[LDA] K₂Te (potassium telluride) [Fm3̄m, cubic], +4.5% uniaxial strain along [001]: theoretical minimum direct energy gap = 2.197 eV
[r2SCAN+rVV10] R3c BaB2O4(11-20) on Fm-3m SrCl2(110), fit 2: work per unit area to separate the interface into two free surfaces = 0.708 J m-2, minimum atom–atom distance between film and substrate = 2.35 Å, interface dipole Δ = -0.965 eV
[MACE-MPA-0 (machine-learned potential)] BaAuO2 [C2/m]: average volume per atom = 19 Å3/atom
[revPBE] monoclinic gallium(III) oxide: static dielectric constant κ = 13 [experiment: static permittivity = 10 (β, monoclinic)]
[r²SCAN] BaPbSe3 [C2/m]: average volume per atom = 35 Å3/atom
[GW (G₀W₀@r2SCAN)] cotunnite (lead(II) chloride): theoretical minimum direct energy gap = 5.464 eV [experiment: band gap = 4.86 eV (orthorhombic, 5 K, from n=1 and n=2 excitons, assumed hydrogenic, exciton series)]
[r2SCAN with spin–orbit coupling] HgAsP [R3m], electrons (remark: The undoped crystal's own electrons and holes change the coefficient by 10 μV/K or more up to 10¹⁸ per cm³ at 600 K and up to 10¹⁹ at 900 K, and the second set's often at heavier doping and lower temperature too. Those values hang on the gap, and on giving electrons and holes the same relaxation time. r2SCAN usually makes a gap too narrow. HSE06 gives these bands a gap of 0.70 eV): peak thermoelectric power factor per relaxation time at room temperature for a thermopower magnitude of 100 μV/K or more = 19 ×10¹⁰ W/(m K² s)
[r2SCAN+rVV10 with HSE06 band edges] orthorhombic antimony triselenide, Sb-on-Se antisite defect (Sb_Se), site 4c at 0.37 0.25 0.55, in the growth that favours it most: formation energy in the +1 charge state with the Fermi level at the valence band maximum = 0.02 eV, formation energy in the 0 charge state with the Fermi level at the valence band maximum = 0.90 eV, formation energy in the -1 charge state with the Fermi level at the valence band maximum = 1.48 eV
[r2SCAN+rVV10 with HSE06 band edges] Ag (001) deposited on orthorhombic perovskite-structured CaTiO₃ (100): electron injection barrier = 0.26 eV
[r2SCAN+rVV10] La₆AuTe₂ [P6̄2m, hexagonal] (remark: metallic, and in good metals electrons carry most of the heat): Pugh's ratio B/G = 1.76, v_l = 3.36 km/s, shear sound velocity = 1.91 km/s, v_m = 2.12 km/s, characteristic Debye temperature Θ = 200 K, minimum lattice thermal conductivity κ_min = 0.40 W/m-K
[r²SCAN] Ti₆Co₇Ga₁₆ [I4/mmm, tetragonal]: elastic stiffness constant C11 = 241 GPa, elastic stiffness constant C33 = 219 GPa, elastic stiffness constant C44 = 99.2 GPa, elastic stiffness constant C66 = 30.0 GPa
[HSE06] PbSnGeTe₃ [P3m1, trigonal]: theoretical E_g^dir = 0.82 eV